* HZO (HfZrO$_4$) (Pc, No. 7), Mg-for-Hf substitution next to an interstitial H atom, an ordered alloy: hybrid DFT (HSE06) (remark: the host may rearrange around Mg_Hf–H_i(+2); a lower state of Mg_Hf–H_i(+2) may be missing; the host may rearrange around Mg_Hf–H_i(+1)) E(2+/1+) - E$_{VBM}$ 0.54 eV, E$_{CBM}$ - E(2+/1+) 5.04 eV